Calculated properties

CsRb₂KAu₂Bi₂ [Pm, No. 6] by mBEEF -> volume 41.6 Å³/atom
intermetallic HfPd₅Al [P4/mmm, No. 123] by r²SCAN -> reflectance (450 nm) 63 %, reflectance (550 nm) 58 %, reflectance (633 nm) 55 %, reflectance (650 nm) 54 %
AgAl3 [Cmcm] by r²SCAN -> density of states within about 0.2 eV of the Fermi level 0.345 states/eV per atom, shear modulus (Hill average) 27.33 GPa, Young's modulus (Hill average) 74.83 GPa, Poisson's ratio (Hill average) 0.369, longitudinal speed of sound in a polycrystal 5.240 km/s, transverse speed of sound in a polycrystal 2.386 km/s
intermetallic Sr₂Pd₆Ga [C2/m, No. 12] by PBEsol -> transverse speed of sound in a polycrystal 2.046 km/s, elastic Debye temperature 258.2 K
Fr₃LaBi₂O₆ (francium lanthanum bismuth oxide) [P3̄m1, No. 164] by r2SCAN+rVV10 -> energy above hull 0.0 meV/atom, density 7.50 g/cm³, formation energy with spin-orbit coupling -1.912 eV/atom
Tl₃AgBe₂F₈ (thallium silver beryllium fluoride) [P3̄m1, No. 164] by r²SCAN -> field gradient Vzz (Ag) -3.77 ×10²¹ V/m², field gradient's asymmetry (Ag) 0.00, field gradient Vzz (Be) -0.166 ×10²¹ V/m², field gradient's asymmetry (Be) 0.00, quadrupole coupling size (Be) 0.212 MHz, highest NQR line (Be) 0.106 MHz
C₂₀H₁₂N₂O₂ [P1̄, No. 2] by r2SCAN+rVV10 -> field gradient Vzz (O) -15.5 ×10²¹ V/m², field gradient's asymmetry (O) 0.22, quadrupole coupling size (O) 9.62 MHz, highest NQR line (O) 2.86 MHz, field gradient Vzz (N) -6.40 ×10²¹ V/m², field gradient's asymmetry (N) 0.37
Fe₀.₅Ta₀.₅B [Cmcm, No. 63], substitutionally disordered alloy by r²SCAN -> energy of formation -0.43 eV/atom
β-cuprous iodide [P6₃mc, No. 186] by r2SCAN with spin–orbit coupling -> valence split off energy 0.42 eV, valence spin splitting 0.00 meV, conduction spin splitting 0.00 meV
Fm-3m BaS(100) on P63/mmc BaAgP(10-10) by r2SCAN+rVV10 with HSE06 band edges -> valence offset (film less substrate) -1.98 eV, conduction offset (film less substrate) 0.350 eV
CrIrO4 [Cmmm] by r2SCAN+U (remark: the magnetic order is undecided) -> largest atomic moment 2.20 μB, magnetisation 0.31 T, size of the spin polarisation at Fermi level 1 %, lead of parallel spins over the best other order 3 meV per magnetic atom
Al₂AsP [P4̄m2, No. 115], (112) slab by r²SCAN -> surface ionization energy 5.76 eV
Y4SnGeN [Cmcm] by r²SCAN -> electrons per atom (filled shells, Ge 4s) 1.4, band centre from the Fermi level (filled shells, Ge 4s) -8.54 eV, electrons per atom (filled shells, Ge 4p) 3.3, band centre from the Fermi level (filled shells, Ge 4p) -2.27 eV, electrons per atom (filled shells, N 2p) 4.1, band centre from the Fermi level (filled shells, N 2p) -4.11 eV
intermetallic TiNiPdZn [I4̄m2, No. 119] by r²SCAN -> states at the Fermi level per eV per atom of its element (Ti 3d) 0.53, states at the Fermi level per eV per atom of its element (Ni 3d) 0.23, states at the Fermi level per eV per atom of its element (Pd 4d) 0.10, states at the Fermi level per eV per atom of its element (Zn 3d) 0.004
wurtzstannite Cu₂HgGeS₄, neutral missing mercury atom, Hg-rich by r²SCAN -> unrelaxed formation energy 1.11 eV, change of net moment 0.0 μB
LiCeSb₂ (lithium cerium antimonide) [P4/nmm, No. 129] by r2SCAN+rVV10 -> band centre from the Fermi level (filled shells, Sb 5p) -2.24 eV
intermetallic Au₄ZnGa [Cmc2₁, No. 36] by r²SCAN -> electrons per atom (filled shells, Ga 4p) 2.4, band centre from the Fermi level (filled shells, Ga 4p) -4.06 eV
NbMoSi₃C₅ [P3m1, No. 156] by PBEsol -> density of states within about 0.2 eV of the Fermi level 0.367 states/eV per atom
intermetallic Y₅In₃Al [P6₃/mcm, No. 193] by r²SCAN -> bulk modulus 59 GPa
Ti₃CrCN [Amm2, No. 38] by MACE-MPA-0 (machine-learned potential) -> energy of formation -0.86 eV/atom
intermetallic ScNi₄Cu₈ [I4/mmm, No. 139] by r²SCAN -> plasma frequency 3.98 eV, rms Fermi velocity 3.91 ×10⁵ m/s, resistivity times mean free path 13.2 ×10⁻¹⁶ Ω m², lowest plasma frequency 3.97 eV, highest plasma frequency 3.99 eV, resistivity times mean free path along best axis 12.7 ×10⁻¹⁶ Ω m²
SrCdSb₂O₇ [Imma, No. 74] by HSE06 -> theoretical band gap 3.33 eV
Cs₁₀O₃Br₄ [I4/mmm, No. 139] by r2SCAN+rVV10 shifted to the HSE06 gap -> refractive index at 589 nm (across c) 1.73, refractive index at 589 nm (along c) 1.79
C2H2O4·2H2O [P21/c] by r2SCAN+rVV10 shifted to the HSE06 gap -> refractive index at 589 nm (at 50° from c) 1.52, refractive index at 589 nm (at 38° from a) 1.58, refractive index at 589 nm (along b) 1.61